r²SCAN gives the (111) surface plane of Th6Mn23-type Zr₆Fe₂₃ [#225] (Fe-terminated, with 3 Fe beneath) a work function Φ of 3.82 eV.
WC gives cubic CaGeO₃ perovskite a theoretical energy gap of 0.90 eV.
r2SCAN+rVV10 gives Li(H₂SO₄)₃(HSO₄) [#1] an energy above the convex hull of 0.0 meV/atom, an atomization energy per atom of 4.06 eV atom⁻¹ and a ρ of 2.36 g/cm^3.
r2SCAN+rVV10 predicts that Ac₆CdGe₂S₁₄ [#143] has a NN Ge–S separation of 2.18 Å, a NN Cd–S separation of 2.74 Å and a NN Ac–S separation of 2.98 Å.
r2SCAN+rVV10 gives C₁₅H₁₀O₆Zn [#13] an effective electron mass in the c direction of 7.9 m0, an electron mass parallel to the b-axis of 25 m0 and a me* (⊥ bc) of 34 m0.
r²SCAN predicts that celsian (BaAl₂Si₂O₈) has an rms displacement of Ba along the a axis at 298 K of 0.103 Å, an RMS atomic displacement (Ba, b axis, 298 K) of 0.109 Å, an rms thermal displacement of Ba atoms parallel to c at 298 K of 0.088 Å, an rms displacement of Al along the a axis at 298 K of 0.075 Å, an RMS atomic displacement (Al, b axis, 298 K) of 0.077 Å and an rms thermal displacement of Al atoms parallel to c at 298 K of 0.076 Å.
r²SCAN predicts that La₄As₂O₄S₅ [#1] has an average net Bader charge per La atom of 2.09 e, an average net Bader charge per As atom of 0.85 e, an average net Bader charge per O atom of -1.34 e and an average net Bader charge per S atom of -0.93 e.
r²SCAN gives LiNi₄O₅ [#12] a highest magnetic moment on any atom of 1.58 Bohr magnetons, a magnetic polarization J of 0.00 T, an absolute spin polarisation at the Fermi level of 0.00 % and a FM stabilisation energy against the most favourable competing order of -49 meV per magnetic atom.
r2SCAN+U predicts that Fe10O11F9 [P1] has a theoretical Eg^dir of 0.38 eV.
r²SCAN predicts that LaBiO₄ [#13] has a theoretical energy gap of 1.42 eV.
HSE predicts that a neutral K vacancy in KMg2Cd2As3 [R-3m] (32-atom cell) has a theoretical maximum gap around the Fermi energy of 0.896 eV and a theoretical energy of the lowest unoccupied state relative to the highest occupied state of 0.000 eV.
optB86b-vdW predicts that Ag₃RuS₈ [#14] has a volume of 18.3 Å³ per atom.
r²SCAN predicts that NbMo [#129] has a free-carrier plasma frequency of 7.95 eV, a Fermi-surface rms average of vF of 8.49 ×10⁵ m/s, a ρ·λ of 7.00 ×10⁻¹⁶ Ω m², an ωp,min of 7.93 eV, a Drude plasma energy (maximum over directions) of 8.01 eV and a ρλ product along the best axis of 6.95 ×10⁻¹⁶ Ω m².
r2SCAN with HSE06 band edges gives a vacant Ca site (VCa) in orthorhombic CaSiN₂ (Wyckoff position 8c at (0.24, 0.51, 0.57), growth conditions giving the defect its lowest formation energy) a formation energy with the Fermi level at midgap of -0.03 eV.
r²SCAN predicts that the (001) surface plane of Sr₂NbO₄ [#139] has an adsorption energy of intact CH₄ (r²SCAN) of -0.16 eV.
r2SCAN+rVV10 predicts that Rb2NaAlSb2 [Ibam] has a NN Al–Sb separation of 2.75 Å, a NN Na–Sb separation of 3.14 Å and a NN Rb–Sb separation of 3.63 Å.